DFT results

| Formula | Space group | Case | Functional | Remark | Result |
|---|---|---|---|---|---|
| monoclinic barium orthogermanate | P21/c | free carriers (electrons) | r2SCAN + SOC | - | Seebeck coefficient at 900 K (doping 1e+18 per cm³) -525 μV/K; Seebeck coefficient at 900 K (doping 1e+19 per cm³) -329 μV/K; Seebeck coefficient at 900 K (doping 1e+20 per cm³) -150 μV/K |
| cubic perovskite cesium strontium fluoride | - | holes in the valence band | HSE06 + SOC | - | Seebeck coefficient at 900 K (doping 1e+18 per cm³) 929 μV/K; Seebeck coefficient at 900 K (doping 1e+19 per cm³) 731 μV/K; Seebeck coefficient at 900 K (doping 1e+20 per cm³) 532 μV/K; Seebeck coefficient at 900 K (doping 1e+21 per cm³) 334 μV/K |
| quartz-type BPO4 | P3121 | electrons | HSE06 + SOC | - | Seebeck coefficient at 900 K (doping 1e+18 per cm³) -559 μV/K; Seebeck coefficient at 900 K (doping 1e+19 per cm³) -362 μV/K; Seebeck coefficient at 900 K (doping 1e+20 per cm³) -176 μV/K |
| AgAlSiSe4 | I-4 | holes | HSE06 + SOC | - | Seebeck coefficient at 900 K (doping 1e+18 per cm³) 768 μV/K; Seebeck coefficient at 900 K (doping 1e+19 per cm³) 569 μV/K; Seebeck coefficient at 900 K (doping 1e+20 per cm³) 372 μV/K; Seebeck coefficient at 900 K (doping 1e+21 per cm³) 179 μV/K |
| trigonal samarium trihydride | P-3c1 | free carriers (electrons) | r2SCAN + SOC | The undoped crystal's own electrons and holes change the coefficient by 10 μV/K or more up to 10¹⁸ per cm³ at 300 K, up to 10¹⁹ at 600 K and up to 10¹⁹ at 900 K, and the second set's often at heavier doping and lower temperature too. Those values, of which some even have their sign reversed, hang on the gap, and on giving electrons and holes the same relaxation time. r2SCAN usually makes a gap too narrow. In the DFT code and without spin-orbit coupling, HSE06 gives these bands a gap of 0.43 eV | Seebeck coefficient at 900 K (doping 1e+18 per cm³) 15 μV/K; Seebeck coefficient at 900 K (doping 1e+19 per cm³) -66 μV/K; Seebeck coefficient at 900 K (doping 1e+20 per cm³) -149 μV/K |
| orthorhombic Zn3Cs2S4 | Ibam | free carriers (electrons) | HSE06 + SOC | - | Seebeck coefficient at 900 K (doping 1e+18 per cm³) -555 μV/K; Seebeck coefficient at 900 K (doping 1e+19 per cm³) -360 μV/K; Seebeck coefficient at 900 K (doping 1e+20 per cm³) -188 μV/K |
| BaY2ZnO5 | Pnma | holes | HSE06 + SOC | - | Seebeck coefficient at 900 K (doping 1e+18 per cm³) 716 μV/K; Seebeck coefficient at 900 K (doping 1e+19 per cm³) 517 μV/K; Seebeck coefficient at 900 K (doping 1e+20 per cm³) 320 μV/K; Seebeck coefficient at 900 K (doping 1e+21 per cm³) 129 μV/K |
| trigonal Ge2Sb2S5 | P-3m1 | free carriers (electrons) | r2SCAN + SOC | The undoped crystal's own electrons and holes change the coefficient by 10 μV/K or more up to 10²⁰ per cm³ at 300 K, up to 10²⁰ at 600 K and up to 10²¹ at 900 K, and the second set's often at heavier doping and lower temperature too. Those values hang on the overlap, and on giving electrons and holes the same relaxation time. r2SCAN can close a real gap. HSE06 gives these bands a gap of 0.07 eV | Seebeck coefficient at 900 K (doping 1e+18 per cm³) -53 μV/K; Seebeck coefficient at 900 K (doping 1e+19 per cm³) -54 μV/K; Seebeck coefficient at 900 K (doping 1e+20 per cm³) -65 μV/K; Seebeck coefficient at 900 K (doping 1e+21 per cm³) -78 μV/K |
| monoclinic TiSrGeO5 | P21/c | holes in the valence band | HSE06 + SOC | - | Seebeck coefficient at 900 K (doping 1e+18 per cm³) 833 μV/K; Seebeck coefficient at 900 K (doping 1e+19 per cm³) 634 μV/K; Seebeck coefficient at 900 K (doping 1e+20 per cm³) 436 μV/K; Seebeck coefficient at 900 K (doping 1e+21 per cm³) 237 μV/K |
| orthorhombic Ga2Ca5Sb6 | Pbam | holes in the valence band | r2SCAN + SOC | The undoped crystal's own electrons and holes change the coefficient by 10 μV/K or more up to 10¹⁹ per cm³ at 300 K, up to 10²⁰ at 600 K and up to 10²⁰ at 900 K, and the second set's often at heavier doping and lower temperature too. Those values, of which some even have their sign reversed, hang on the gap, and on giving electrons and holes the same relaxation time. r2SCAN usually makes a gap too narrow. HSE06 gives these bands a gap of 0.30 eV | Seebeck coefficient at 900 K (doping 1e+18 per cm³) -10 μV/K; Seebeck coefficient at 900 K (doping 1e+19 per cm³) 2 μV/K; Seebeck coefficient at 900 K (doping 1e+20 per cm³) 95 μV/K; Seebeck coefficient at 900 K (doping 1e+21 per cm³) 38 μV/K |
| tetragonal ScYN2 | P4/mmm | free carriers (electrons) | HSE06 + SOC | - | Seebeck coefficient at 900 K (doping 1e+18 per cm³) -562 μV/K; Seebeck coefficient at 900 K (doping 1e+19 per cm³) -398 μV/K; Seebeck coefficient at 900 K (doping 1e+20 per cm³) -209 μV/K; Seebeck coefficient at 900 K (doping 1e+21 per cm³) -69 μV/K |
| luzonite-type In3GaAs4 | P-43m | electrons | r2SCAN + SOC | The undoped crystal's own electrons and holes change the coefficient by 10 μV/K or more up to 10¹⁸ per cm³ at 600 K and up to 10¹⁸ at 900 K, and the second set's often at heavier doping and lower temperature too. Those values hang on the gap, and on giving electrons and holes the same relaxation time. r2SCAN usually makes a gap too narrow. HSE06 gives these bands a gap of 0.48 eV | Seebeck coefficient at 900 K (doping 1e+18 per cm³) -111 μV/K; Seebeck coefficient at 900 K (doping 1e+19 per cm³) -101 μV/K |
| cubic Si3As4 | P-43m | holes in the valence band | HSE06 + SOC | - | Seebeck coefficient at 900 K (doping 1e+18 per cm³) 407 μV/K; Seebeck coefficient at 900 K (doping 1e+19 per cm³) 551 μV/K; Seebeck coefficient at 900 K (doping 1e+20 per cm³) 361 μV/K; Seebeck coefficient at 900 K (doping 1e+21 per cm³) 175 μV/K |
| Bi12GeO20 | I23 | holes | HSE06 + SOC | - | Seebeck coefficient at 900 K (doping 1e+18 per cm³) 766 μV/K; Seebeck coefficient at 900 K (doping 1e+19 per cm³) 568 μV/K; Seebeck coefficient at 900 K (doping 1e+20 per cm³) 370 μV/K; Seebeck coefficient at 900 K (doping 1e+21 per cm³) 182 μV/K |
| trigonal Au7P10I | P-31m | free carriers (electrons) | HSE06 + SOC | - | Seebeck coefficient at 900 K (doping 1e+18 per cm³) -384 μV/K; Seebeck coefficient at 900 K (doping 1e+19 per cm³) -330 μV/K; Seebeck coefficient at 900 K (doping 1e+20 per cm³) -156 μV/K |
| BrCl | Cmcm | holes | HSE06 + SOC | - | Seebeck coefficient at 900 K (doping 1e+18 per cm³) 820 μV/K; Seebeck coefficient at 900 K (doping 1e+19 per cm³) 622 μV/K; Seebeck coefficient at 900 K (doping 1e+20 per cm³) 425 μV/K; Seebeck coefficient at 900 K (doping 1e+21 per cm³) 231 μV/K |